First-principles data

vdW-DF2 gives CaMn₂O₄ [Pbcm] a spin magnetic moment of Mn of 3.06 Bohr magnetons. In the lab, it shows an ordered moment of 3.6 μB (orthorhombic, for Mn, 4.2 K).
r2SCAN shifted to the HSE06 gap gives Na₂Mg₂BiP [P4mm] a n_o(589 nm) of 3.55 and a refractive index along the c axis at 589 nm of 3.27.
HSE06 predicts that CuZn₃InS₅ [P1] has a calculated E_g of 2.18 eV.
optPBE-vdW gives TaPd₂ [Immm] a softest optical mode frequency at q = 0 (negative if unstable) of 112.8 1/cm.
r²SCAN predicts that LaRhPd₄ [Cmmm] has a number of 4d electrons per palladium atom in filled states of 9.2 and a DOS-weighted average of E − E_F over occupied Pd 4d states of -2.84 eV.
r²SCAN gives Rh2O3(II)-type gallium oxide a r2SCAN-calculated ε_inf of 4.21. In experiments on Ga2O3 (C2/m), the electronic permittivity is 3.61.
r²SCAN predicts that RuCoNi₂Si₈ [R3̄m] (at 6 GPa) has an a-axis lattice constant of 3.767 Å, a cell parameter along the c axis of 37.66 Å, a crystal density of 5.403 g/cm^3, an average nearest-neighbor distance of 2.296 Å, a shortest Si–neighbor distance in the first coordination shell of 2.252 Å and a longest center-to-vertex distance in the Si coordination polyhedron of 2.895 Å.
r2SCAN+U+rVV10 gives FeOCl (iron oxychloride) [Pmmn] (remark: in its own antiferromagnetic order) a magnetic moment per atom of 0.00 μ_B/atom.
r²SCAN gives an ordered MgSiSb₁.₅P₀.₅(001) slab [C2] an E_surf of 0.61 J m-2.
r²SCAN gives IrPdGe₂ [Pmc2₁] an imaginary dielectric function ε_2 (interband only) at 3 eV of 16 and an imaginary dielectric function ε_2 (interband only) at 5 eV of 11.
r²SCAN gives Pb3BiV3O12 [Cc] a cell volume per atom of 16.5 Å3/atom.
HSE06 predicts that 84R-silicon carbide has a formation energy per atom of -0.31 eV per atom. When SiC (cubic, beta, F-43m) is measured, the formation enthalpy is -65.3 kJ/mol (298.15 K).
r²SCAN predicts that Zr₄CoP [P4/mcc] has a formation energy per atom of -0.62 eV per atom.
diffusion Monte Carlo on cohesion (with LDA's fixed nodes) gives CsSrI3 [Cmcm] an atomisation energy per atom calculated with diffusion QMC of 3.36 eV per atom.
r2SCAN+U predicts that Sr3YCrO6 [R-3c] has a ratio of bulk to shear moduli (K/G) of 1.67, a speed of sound (longitudinal) of 6.25 km/s, a shear sound velocity of 3.60 km/s, a mean sound velocity v_m of 4.00 km/s, a Debye temperature T_D of 493 K and a κ_min of 1.3 W/(m K).
r2SCAN+rVV10 with HSE06 band edges gives an oxygen-for-phosphorus substitution in CdIn₄P₄Se [R3m] (Wyckoff 3a (0, 0, 0.05), at the chemical potential limit that most favors the defect) an E_form (E_F at midgap) of 1.31 eV.
HSE06 + SOC predicts that n-type conduction in monoclinic lithium stannate has a maximum power factor divided by relaxation time at 300 K of 2.8 ×10¹⁰ W/(m K² s), a maximum power factor divided by relaxation time at 600 K of 7.7 ×10¹⁰ W/(m K² s) and a maximum power factor divided by relaxation time at 900 K of 14 ×10¹⁰ W/(m K² s).
r²SCAN predicts that ZnSnAsP [Cc] (600 K) has a 100 × F_cubic/F_harmonic at classical thermal displacements of 24, a four-phonon scattering as a percentage of all scattering of heat-carrying phonons of 17 and a coherence contribution to lattice thermal conductivity in percent of 1.
r²SCAN predicts that CaPdPt₂B [P4/mmm] has an average net Bader charge per Ca atom of 1.42 e, an average net Bader charge per Pd atom of -0.28 e, an average net Bader charge per Pt atom of -0.65 e and an average net Bader charge per B atom of 0.15 e.
r2SCAN with HSE06 band edges predicts that Mn on Zn's site in Zn4V2O9 [P21] (site 2a at 0.28 0.7 0.39) has a ZPL energy for hole capture by the 0 charge state of 2.04 eV, an E_rel (h⁺ capture at q = 0) of 0.89 eV, an avg. phonon energy (h⁺ capture at q = 0) of 61 meV, a Huang–Rhys factor (lower bound) for hole capture in the 0 charge state of 14.6, a classical activation barrier to radiationless hole capture at a centre of charge 0 of 0.37 eV and a photoluminescence peak energy for radiative recombination of a valence-band hole with the defect in charge state 0 of 1.15 eV.
r2SCAN+U gives SrNi₂F₈ [C2] a cell volume per atom of 12.8 Å3/atom.
r2SCAN+rVV10 predicts that single-layer WSe₂ supported on Ru(101̄1) has a work per unit area to rigidly separate the interface of 1.302 J m-2, a vertical separation d_z at the interface of 2.303 Å, a contact work function of 5.045 eV and a ΔE_vac on adding the sheet of -0.713 eV.
r²SCAN predicts that a Mn₁₁Pd₂₁(111) slab [P4/mmm] has an E_surf of 1.52 J m-2.
PBEsol gives SiO₂ (silica) [P2₁/c] (under biaxial strain of -2.4% in the (001) plane) a softest optical mode frequency at q = 0 (negative if unstable) of 25.38 1/cm, a relative permittivity ε_r (electronic contribution, averaged over directions) of 2.317 and a long-wavelength refractive index n_∞ averaged over polarisation directions of 1.522. In the lab, unstrained SiO2 (phase not stated) shows an electronic permittivity of 2.3 (from n squared). In the lab, unstrained SiO2 (quartz, P3121) shows a refractive index of 1.54 (rounded).